Simulation summary

compound & symmetry & method & CIE 1976 lightness & CIE a* & CIELAB b* (+ yellow, − blue) & C*_ab \\
\hline
Y5CSe4 & I4/m & r²SCAN & 45 & 4 & -17 & 17 \\
Fe2LaC2 & Fddd, No. 70 & r²SCAN & 76 & 0.00 & 3 & 3 \\
In3Sr2Ge & Cm, No. 8 & r²SCAN & 81 & -3 & 0.00 & 3 \\
La2SiAs & Cmcm, No. 63 & r2SCAN+rVV10 & 67 & 1 & -1 & 1 \\
IrSr2 & C2/m, No. 12 & r²SCAN & 70 & 1 & -2 & 2 \\
Zn2AuRu & P4/mmm, No. 123 & r²SCAN & 79 & 3 & 2 & 4 \\
Al5V2Ge5 & Cmcm, No. 63 & r²SCAN & 80 & -1 & 0.00 & 1 \\
ZnRh6Ti5 & Immm, No. 71 & r²SCAN & 75 & 0.00 & -4 & 4 \\
BaN2 & I4/mmm, No. 139 & r²SCAN & 81 & -11 & 22 & 25 \\
AuCaSb & R3m, No. 160 & r2SCAN+rVV10 & 73 & -2 & 1 & 2 \\
GaY2CaN & P4/mmm, No. 123 & r²SCAN & 73 & -3 & -1 & 3 \\
GaZn3Cu2 & C2/m, No. 12 & r²SCAN & 84 & -1 & -1 & 1 \\
SnAgSc & P63mc, No. 186 & r²SCAN & 77 & 3 & 4 & 5 \\
TaSb2 & I4/mcm, No. 140 & r²SCAN & 77 & -2 & 2 & 2 \\
GaRu2ScC & Cmcm, No. 63 & r²SCAN & 78 & -2 & 4 & 4 \\
GaFeCo2 & P4/mmm, No. 123 & r²SCAN & 81 & 2 & -5 & 5 \\
TlAgCd2F8 & Pmmm & r²SCAN & 32 & 1 & -3 & 3 \\
ScRhPdGa & I-4m2 & r²SCAN & 76 & 3 & 6 & 7 \\
NbHf4C5 & R-3m, No. 166 & r²SCAN & 70 & 0.00 & 3 & 3 \\
Sr2Ir4GaGe3 & P-4m2 & r²SCAN & 77 & 4 & -1 & 4 \\
Sc4ZnGa3 & R-3m & r²SCAN & 80 & 0.00 & 3 & 3 \\
GaTi4MgC2 & P-6m2, No. 187 & r²SCAN & 73 & -2 & 4 & 5 \\
Co3Zr2Sc & P4/mmm, No. 123 & r²SCAN & 74 & -1 & -5 & 5 \\
Sn2GaPd8 & Immm, No. 71 & r²SCAN & 82 & 0.00 & 4 & 4 \\